Simulation summary

Task: estimate the r²SCAN+U+rVV10 result for potassium bismuth copper chloride (KBiCuCl₆) in #5.
Answer: site-projected magnetic moment of Cu 0.62 Bohr magnetons

Q: What does DFT (r2SCAN) give for Ti₂Y₂Si₂C in #139?
A: The site-projected magnetic moment of Y is 0.11 Bohr magnetons, the site-projected magnetic moment of Ti is 0.34 Bohr magnetons, the site-projected magnetic moment of Si is -0.05 Bohr magnetons and the site-projected magnetic moment of C is -0.07 Bohr magnetons.

Q: What does r²SCAN+U give for RbAgPuCl6 in P-31c?
A: The site-projected magnetic moment of Pu is 3.89 Bohr magnetons.

Q: What does DFT (r2SCAN) give for Y4ZnN3 in P63/mmc?
A: The site-projected magnetic moment of Zn is 0.11 Bohr magnetons.